At the r²SCAN+rVV10 level, As₂S₃ (diarsenic trisulfide) in Ia3̄, #206 shows a volume of the conventional unit cell of 970.8 Å³ and a number of atoms in the cell of 40. At the EAM (force field) level, CoCu₂ in I4/mmm, #139 shows a volume of the conventional unit cell of 69.62 Å³ and a number of atoms in the cell of 6. According to r²SCAN, WAu₂ in P6/mmm, #191 has a volume of the conventional unit cell of 50.07 Å³, a number of atoms in the cell of 3 and a volume per atom of 16.69 Å³. According to r²SCAN, Al₃₁NbO₄₈ in R3, #146 has a volume of the conventional unit cell (hexagonal axes, Z = 3) of 2071 Å³ and a volume per atom of 8.630 Å³.